First-principles data

- LaSbS₂Br₂ in P2₁/c, #14, Eu_La, 4e site (0.38, 0.62, 0.26): r²SCAN+rVV10 with HSE06 band edges emission bandwidth at room temperature for electron capture by a center of charge 0 0.27 eV
- Hf₂Zr₄In₃C₃ in C2/c, #15: DFT-r2SCAN density of states at the Fermi level with spin-orbit coupling 0.25 per eV per atom
- La₅CuGa₄ in P4/mmm, #123: DFT-r2SCAN imaginary part of the interband dielectric function at 3 eV 9.5, imaginary part of the interband dielectric function at 5 eV 7.0
- KLiMgO₂ in C2/m, #12: DFT-r2SCAN E_above_hull 11 meV/atom, E_coh 4.09 eV atom⁻¹, calculated density 2.63 g/cm³
- Ti₃MnO₈ in Cm, #8: DFT-HSE06 net magnetic moment μ 0.25 Bohr magnetons per atom
- AgBe₂InTe₄ in I4̄, #82, light: sun, lifetime: 1, gap: HSE06, bands: semilocal: a photovoltaic cell's simulation (drift-diffusion, with HSE06's gap and AMSET on r²SCAN's bands) photovoltaic efficiency η in sunlight 16.2 %, open-circuit voltage under solar illumination 0.72 V, Isc per watt of incident sunlight 293 mA/W, J–V curve fill factor under solar irradiation 77 %
- LaCuOTe in P4/nmm: r²SCAN with spin–orbit coupling ratio of a-axis electrical conductivity to relaxation time at 600 K without doping 1.5e-05 ×10¹⁸ per Ω m s, ratio of a-axis electrical conductivity to relaxation time at 900 K without doping 0.0020 ×10¹⁸ per Ω m s, ratio of c-axis electrical conductivity to relaxation time at 600 K without doping 2.3e-06 ×10¹⁸ per Ω m s, ratio of c-axis electrical conductivity to relaxation time at 900 K without doping 0.00035 ×10¹⁸ per Ω m s
- Ba2Mn2O5 in Pbam, at 600 K: r²SCAN+U size of cubic forces relative to harmonic forces in per cent for classical thermal motion 22, Γ_4ph as a percentage of Γ_total for heat-carrying phonons 7, percentage contribution of tunneling to thermal conductivity 14
- Fe₃Cr₂Sb(PO₄)₆ in P1, #1: r²SCAN+U hole eff. mass (6° from [101]) 3.5 m_e, hole eff. mass (14° from [101̄]) 33 m_e
- alpha-La₂W₂O₉, self-localized electron: DFT-r2SCAN polaron stabilization energy 0.61 eV, depth of the level below the bottom of the conduction band 1.48 eV, energy cost of the lattice distortion 0.87 eV, migration barrier 0.29 eV
- V2O3 in P-1: r²SCAN+U shifted to the HSE06 gap theoretical excess of the optical onset over the energy gap 0.10 eV, direct absorption edge (α = 10 μm⁻¹) 2.62 eV, α_dir(589 nm) 0.00 per μm, photovoltaic efficiency limit of a 0.5 μm film from direct optical transitions 12.5 %
- NiAu₂CuSn₂ in Immm, #71, +1.5% strain applied along the [001] axis: OFR2 mean density of states in a window of roughly ±0.2 eV centred on EF 0.431 states/eV per atom
- KEuP₄O₁₂ in P2₁, #4: r²SCAN shifted to the HSE06 gap refractive index for 589 nm light polarised at an angle of 28° to the a-axis 1.60, b-axis refractive index at 589 nm 1.61, RI at 589 nm (26° from the c axis) 1.62
- SrPdO(AsO4) in C2/c: DFT-r2SCAN average Bader volume of Sr 16.9 Å3, average Bader volume of Pd 14.8 Å3, average Bader volume of As 7.9 Å3, average Bader volume of O 14.7 Å3
- Sr₂PtRuO₆ in C2/m, #12: DFT-r2SCAN one-dimensional r.m.s. amplitude of vibration of strontium atoms at 0 K 0.041 Å, one-dimensional r.m.s. amplitude of vibration of platinum atoms at 0 K 0.027 Å, one-dimensional r.m.s. amplitude of vibration of ruthenium atoms at 0 K 0.031 Å, one-dimensional r.m.s. amplitude of vibration of oxygen atoms at 0 K 0.057 Å
- V4O9 in Cmmm: r²SCAN+U effective density of states in the valence band at room temperature 5.6e+19 cm⁻³, splitting between the top valence band and the next same-spin band 0.08 eV, energy offset to the valence-band maximum of the other spin channel 1.18 eV